[PET-OMAD-S (machine-learned potential)] Mg6BiAs3 in Cm: unit-cell volume (Z = 2) = 456.8 Å³
[r2SCAN] CoIr3 in I4/mmm: volume of the unit cell (Z = 2) = 108.5 Å³, volume per atom = 13.56 Å³
[HSE06] Lu2Sc7N9 in R-3: unit-cell volume (hexagonal axes, 54 atoms) = 636.1 Å³, volume per atom = 11.78 Å³
[PBEsol] Ga2In2N3As in Cm: cell volume = 253.6 Å³, number of atoms in the cell = 16
[r2SCAN] CdHg4Se3Te2 in Imm2: cell volume V = 635.4 Å³, number of formula units Z = 2
[r2SCAN] ZrCoGa in P-62m: unit cell volume (9 atoms) = 139.3 Å³
[PBEsol] caesium lead bromide (CsPbBr3) in I4/mcm: cell volume V = 784.0 Å³, number of formula units Z = 4, volume per atom = 39.20 Å³
[r2SCAN] RbScGeBr6 in P312: unit-cell volume (Z = 1) = 330.0 Å³, volume per atom = 36.66 Å³
[r²SCAN+rVV10] Nb8Fe in Fmmm: volume of the unit cell = 616.0 Å³, number of atoms in the cell = 36
[r2SCAN] Fr2NbSeI5 in I4mm: cell volume V = 795.8 Å³, number of atoms in the cell = 18
[PBEsol] dizirconium carbide (Zr2C) in P42/mnm: unit cell volume = 100.1 Å³, number of atoms in the cell = 6, volume per atom = 16.69 Å³
[PBEsol] Pb2TiZrO6 in P4/mmm: unit cell volume = 130.8 Å³, number of formula units Z = 1
[r²SCAN+rVV10] SiO2 in P2/c: unit cell volume = 693.1 Å³, number of formula units Z = 16
[r2SCAN] Pb2Cu(AsO4)2 in C2/m: unit cell volume = 411.6 Å³, number of atoms in the cell = 26
[PBEsol] HfNbCu2Si4 in P4mm: unit cell volume (8 atoms) = 114.1 Å³
[r2SCAN] Pt2Ag3 in R-3m: cell volume V (hexagonal axes, 15 atoms) = 243.0 Å³, volume per atom = 16.20 Å³
[Stillinger-Weber (force field)] HgZnSe2 in P3m1: volume of the unit cell = 202.3 Å³, number of atoms in the cell = 8, volume per atom = 25.28 Å³
[LDA] Si3H in P-3m1: unit cell volume = 139.1 Å³, number of formula units Z = 2, volume per atom = 17.39 Å³
[r²SCAN+D3(BJ)] C16H10HgN4O2 in P-1: volume of the unit cell = 337.1 Å³, number of formula units Z = 1
[r²SCAN+rVV10] YZnInS4 in Imma: volume of the conventional unit cell (Z = 4) = 633.4 Å³
[OFR2] ThBi in R-3m: volume of the unit cell (hexagonal axes, 6 atoms) = 181.2 Å³
[PBE] HgAg3 in Pm-3m: unit cell volume = 75.18 Å³, number of formula units Z = 1
[vdW-DF-cx] Pb2CdO2I2 in C2/m: unit cell volume (14 atoms) = 348.9 Å³
[SevenNet-l3i5 (machine-learned potential)] Zn5SSe2Te2 in R3m: volume of the unit cell (hexagonal axes, 30 atoms) = 759.9 Å³